According to r2SCAN, SrCuRuGe2 (I-4m2) has a D(E) averaged from about 0.2 eV below to about 0.2 eV above E_F of 0.590 states/eV per atom, an orientationally averaged unscreened plasma frequency of 4.015 eV, a Drude ħω_p (ab-plane component) of 4.385 eV, an unscreened plasma frequency along c of 3.146 eV, an orientationally averaged ρλ figure of merit of 14.07 10⁻¹⁶ Ω m² and a resistivity–mean free path product in the basal plane of 11.43 10⁻¹⁶ Ω m².
According to r2SCAN, Mg7Si8O22(O2) (C2/m) has an E_f of -2.94 eV/atom.
According to r2SCAN+rVV10, RbAuInCl6 (C2) has a conduction-band effective mass of 15.00 m₀.
At the r2SCAN with spin–orbit coupling level, conduction electrons in LaPdSb (P6_3/mmc) (remark: The undoped crystal's own electrons and holes change the coefficient by 10 μV/K or more up to 10²¹ per cm³ at 300 K, up to 10²¹ at 600 K and up to 10²¹ at 900 K, and the second set's often at heavier doping and lower temperature too. Those values, of which some even have their sign reversed, hang on the overlap, and on giving electrons and holes the same relaxation time) shows a S (300 K, doping 1e+18 cm⁻³) of -16 uV/K, a S (300 K, doping 1e+19 cm⁻³) of -17 uV/K, a S (300 K, doping 1e+20 cm⁻³) of -31 uV/K and a S (300 K, doping 1e+21 cm⁻³) of -84 uV/K.
According to r2SCAN+rVV10, Os(0001) on LiNbO3(11−20) (remark: this method failed a lab check: a work of adhesion's change between two substrates) has an interfacial work of separation of 1.62 J/m², a W_adh (upper limit 2 × metal surface energy) of 1.62 J/m² and an angle of contact of 124 deg.
At the r2SCAN level, Mg5TaPt6 (Cmmm) shows a mean atoms-in-molecules (AIM) charge on Mg of 1.63 e, a mean atoms-in-molecules (AIM) charge on Ta of 1.70 e and a mean atoms-in-molecules (AIM) charge on Pt of -1.64 e.
According to r2SCAN, V3Se4 (P63/m) has a maximum spin moment within an atomic sphere of 1.92 Bohr magnetons.
At the r2SCAN with spin–orbit coupling level, hole-type charge carriers in SrNb6O16 (Amm2) shows a maximum S²σ/τ at 300 K of 7.9 ×10¹⁰ W/(m K² s), a maximum S²σ/τ at 600 K of 16 ×10¹⁰ W/(m K² s) and a maximum S²σ/τ at 900 K of 28 ×10¹⁰ W/(m K² s).
According to r2SCAN, Mg3PtAl3Si2 (P-62m) has an unscreened free-electron (Drude) plasma energy of 4.39 eV, a minimum principal-axis bare plasma energy ħω_p,min of 3.91 eV, a lowest plasmon energy of 16.57 eV, a solar absorptance α_s (opaque) of 45 %, a luminous transmittance T_lum for a 10 nm thin film of 15 % and a width of the energy range where the principal components of Re ε differ in sign of 0.00 eV.
At the r2SCAN+U level, Ra2FeTaO6 (Fm-3m) shows a net spin moment of 0.00 μB per atom.
According to r2SCAN, Na2Mg3Mo4O16 (P1) has a bulk modulus B_0 of 61 GPa.
According to r2SCAN, Pb2CdSnSe2S2 (Pm) (3:3 superlattice) has a mean atomic volume of 25.9 Å³/atom.
At the r2SCAN+U+rVV10 level, BeCrSnF6 (P1) shows a NN Be–F separation of 1.52 Å, a NN Cr–F separation of 1.96 Å and a NN Sn–F separation of 2.09 Å.
At the r2SCAN+rVV10 shifted to the HSE06 gap level, CsRbSnS3 (C2/m) shows a refractive index in the long-wavelength limit of 1.97, an electronic dielectric constant of 3.89, an optical constant n at 589 nm of 2.05, a birefringence in the long-wavelength limit of 0.110, a birefringence value (Δn) at λ = 589 nm of 0.127 and an Abbe coefficient of 17.
According to r2SCAN, the ScBiO3 (100) surface (Pnma) (thickness t = 5.8 Å) has a surface electron affinity χ of 2.78 eV.
At the r2SCAN level, Ca2MgGa3 (Cm) shows a worst-axis ρ_0λ of 45.0 ×10⁻¹⁶ Ω m².
At the r2SCAN+rVV10 level, CsYSeS (P6_3mc) shows a number of 5p electrons per cesium atom in filled states of 6.0, a cesium 5p band centre (filled states only, valence band top at zero) of -8.16 eV, a number of 4d electrons per yttrium atom in filled states of 1.7, a number of 4p electrons per selenium atom in filled states of 4.9, a selenium 4p band centre (filled states only, valence band top at zero) of -1.25 eV and a number of 3p electrons per sulfur atom in filled states of 5.0.
According to r2SCAN, GaSbO3 (Cc) has a modulus of rigidity (G) of 39.2 GPa, a modulus of elasticity in tension of 90.0 GPa, a Poisson's ratio of 0.15, a ρ_calc of 5.37 g/cm^3, a hydrostatic bulk modulus of 31.8 GPa and a universal anisotropy of 1.4.
At the r2SCAN+U level, Li5Fe3Sn2O10 (P-1) shows a mean atoms-in-molecules (AIM) charge on Li of 0.91 e, a mean atoms-in-molecules (AIM) charge on Fe of 1.58 e, a mean atoms-in-molecules (AIM) charge on Sn of 2.50 e and a mean atoms-in-molecules (AIM) charge on O of -1.43 e.
At the r2SCAN level, CrFeRuAl (Imm2) shows a maximum spin moment within an atomic sphere of 2.40 Bohr magnetons.
At the r2SCAN level, Ru2AlSi (Fm-3m) (uniaxial strain ε = +1% along [110]) shows a lowest Γ-point phonon frequency excluding acoustic modes (imaginary reported as negative) of 199.0 cm^-1.
According to HSE06 with spin–orbit coupling, electrons in Cd3Te2S (P3m1) has a S (900 K, doping 1e+18 cm⁻³) of -364 uV/K, a S (900 K, doping 1e+19 cm⁻³) of -201 uV/K and a S (900 K, doping 1e+20 cm⁻³) of -74 uV/K.
At the r2SCAN+rVV10 level, LaSnBi (Cmcm) shows an absorptive part of the interband relative permittivity at 3 eV of 15 and an absorptive part of the interband relative permittivity at 5 eV of 8.8.
At the r2SCAN+rVV10 level, C13H9BF2N2O (Cc) shows a mean Bader basin volume V_Bader of C of 10.5 Å^3, a mean Bader basin volume V_Bader of H of 6.0 Å^3, a mean Bader basin volume V_Bader of B of 1.2 Å^3, a mean Bader basin volume V_Bader of O of 15.6 Å^3, a mean Bader basin volume V_Bader of N of 11.7 Å^3 and a mean Bader basin volume V_Bader of F of 16.5 Å^3.
According to optB88-vdW, RuCoAl (Cmcm) ((001) in-plane biaxial strain of -1.6%) has a D(E) averaged from about 0.2 eV below to about 0.2 eV above E_F of 1.037 states/eV per atom, a near-E_F spin polarization of -24.35 % and a largest atomic spin magnetic moment of 1.449 Bohr magnetons.
At the r2SCAN level, Zr2Ti2GaC3 (P63/mmc) shows an average interband ε₂ between 800 and 2500 nm of 28.
At the r2SCAN+rVV10 level, C16H24Cu3N2O22 (P-1) shows a Curie temperature of 0.34 K, a mean-field estimate of the ordering temperature of 2.1 K, a Curie–Weiss θ of -1.5 K and a magnon bandwidth of 1.1 meV.
At the r2SCAN+rVV10 level, RaCdOSe (P6_3mc) shows a splitting of the top two valence bands of 0.00 eV.
According to r2SCAN+U, Sr2Cu2O5 (Pnma) has a bulk modulus B_0 of 77 GPa.
According to r2SCAN, Li4TlSbO6 (C2) has a hole effective mass along c of 2.0 m₀, a hole effective mass along the b axis of 2.5 m₀ and a hole effective mass along a* of 4.5 m₀.
At the r2SCAN+rVV10 level, Nd3CuSnSe7 (P6_3) shows a bulk-to-shear modulus ratio of 2.19, a longitudinal sound velocity of 3.73 km s⁻¹, a transverse sound velocity of 1.99 km s⁻¹, a mean sound velocity v_m of 2.22 km s⁻¹, a θ_Debye of 225 K and a κ_min of 0.50 W m-1 K-1.
According to r2SCAN with HSE06 band edges, Mo at an interstitial site in wurtzite AlN (P6_3mc) (remark: further charges may be stable) has a structural relaxation energy after a defect of charge +2 captures an electron of 0.63 eV, an average vibrational quantum for electron capture by a centre of charge +2 of 89 meV, a Huang–Rhys factor S (lower bound, electron capture, q = +2) of 7.1, a classical electron capture barrier ΔE_b (initial charge +2) of 2.47 eV and an emission peak energy for radiative electron capture in charge state +2 of 2.49 eV.